First-principles data

crystal & space group & functional & result \\
\hline
InCuRbN$_2$ & P$\bar{4}$m2 & DFT-LDA & volume of the conventional unit cell 94.43 Å³; number of formula units Z 1 \\
BiSc$_2$S$_4$ & C2/m & HSE06 hybrid DFT & unit-cell volume (Z = 2) 338.6 Å³ \\
AgRbO$_2$ & Cmcm & GGA-PBE & volume of the unit cell 361.1 Å³; number of atoms in the cell 16 \\
Mg$_4$Te$_3$S & Amm2 & r2SCAN+rVV10 & unit cell volume (16 atoms) 503.0 Å³ \\
GaPtGe & F$\bar{4}$3m & r2SCAN meta-GGA & cell volume 212.5 Å³; number of formula units Z 4 \\
Ra$_4$TeSeF$_4$ & Cmmm & HSE06 hybrid DFT & volume of the conventional unit cell (20 atoms) 560.2 Å³ \\
PdPtTa$_2$ & Cmmm & BLYP & cell volume (8 atoms) 137.7 Å³ \\
ReWMoTaSe$_8$ & Pmm2 & r2SCAN+D3(BJ) & volume of the conventional unit cell (12 atoms) 246.6 Å³ \\
Ba2Pt5Au5 & Pmmm & r2SCAN meta-GGA & conventional cell volume 247.3 Å³; number of formula units Z 1 \\
ScZn3 & P63/mmc & PET-MAD-S 1.6 (machine-learned potential) & volume of the conventional unit cell (8 atoms) 129.0 Å³; volume per atom 16.13 Å³ \\
Ta$_4$MnCo$_3$Te$_8$ & P3m1 & r2SCAN+rVV10 & cell volume V (16 atoms) 386.9 Å³; volume per atom 24.18 Å³ \\
zinc-blende ZnS & - & GGA-PBEsol & volume of the unit cell (8 atoms) 153.8 Å³ \\
IrAmNaH$_6$ & F$\bar{4}$3m & r2SCAN meta-GGA & cell volume V (36 atoms) 397.4 Å³; volume per atom 11.04 Å³ \\
CsSbS2 & R-3m & DFT-LDA & unit cell volume (hexagonal axes, Z = 3) 328.9 Å³; volume per atom 27.40 Å³ \\
SnSrTeO$_6$ & P312 & PET-OMat-S (machine-learned potential) & volume of the unit cell (9 atoms) 136.4 Å³ \\
RuCrBaH$_6$ & Cc & r2SCAN meta-GGA & cell volume V (36 atoms) 411.1 Å³ \\
InPb$_5$Cs$_6$Br$_{18}$ & P1 & r2SCAN+rVV10 & conventional cell volume (60 atoms) 2333 Å³ \\
ZrCu$_2$Cs$_2$Te$_4$ & C222 & r2SCAN meta-GGA & unit cell volume (18 atoms) 623.0 Å³; volume per atom 34.61 Å³ \\
HfRu2Al & R-3m & PET-OMat-S (machine-learned potential) & unit cell volume (hexagonal axes) 184.1 Å³; number of formula units Z 3 \\
YNiSb & F-43m & r2SCAN meta-GGA & unit cell volume (Z = 4) 253.7 Å³ \\
Ta$_2$ScLuO$_8$ & P2 & GGA-PBE & volume of the conventional unit cell (12 atoms) 147.8 Å³ \\
CoVSi & F$\bar{4}$3m & SevenNet-l3i5 (machine-learned potential) & volume of the conventional unit cell 161.7 Å³; number of atoms in the cell 12 \\
PtIrScAl & F$\bar{4}$3m & PET-MAD-S 1.6 (machine-learned potential) & volume of the unit cell 248.6 Å³; number of atoms in the cell 16 \\
CoHf$_3$Si$_3$ & C2/m & r2SCAN meta-GGA & unit-cell volume 444.1 Å³; number of atoms in the cell 28 \\